Simulation summary

Task: estimate the hybrid DFT (HSE06) result for CrLaTeO₆ (P3̄1c).
Answer: size of the largest magnetic moment inside any chromium atomic sphere 2.46 μB

Q: What does hybrid DFT (HSE06) give for C₄H₁₀Cl₄NbS₂ (P2₁)?
A: The size of the largest magnetic moment inside any niobium atomic sphere is 0.58 μB.

Task: estimate the hybrid DFT (HSE06) result for Ni₅V₂O₁₂H₄ (C2/m).
Answer: size of the largest magnetic moment inside any nickel atomic sphere 1.72 μB

Task: estimate the hybrid DFT (HSE06) result for Au3O4 (P21/c).
Answer: size of the largest magnetic moment inside any gold atomic sphere 0.23 μB

Q: What does hybrid DFT (HSE06) give for Ba2AgWO6 (C2/m)?
A: The size of the largest magnetic moment inside any silver atomic sphere is 0.52 μB.

Q: What does hybrid DFT (HSE06) give for CoAcCsO₄ (P2₁/m)?
A: The size of the largest magnetic moment inside any cobalt atomic sphere is 3.02 μB and the size of the largest magnetic moment inside any oxygen atomic sphere is 0.43 μB.

Q: What does hybrid DFT (HSE06) give for RuRhO₄ (I4₁md)?
A: The size of the largest magnetic moment inside any ruthenium atomic sphere is 1.00 μB and the size of the largest magnetic moment inside any rhodium atomic sphere is 0.42 μB.

Task: estimate the hybrid DFT (HSE06) result for BiMnO3 (Pnma).
Answer: size of the largest magnetic moment inside any manganese atomic sphere 3.38 μB
In experiments on BiMnO3 (monoclinic perovskite, C2), the ordered moment is 3.2 μB (for Mn, 20 K, neutron powder diffraction).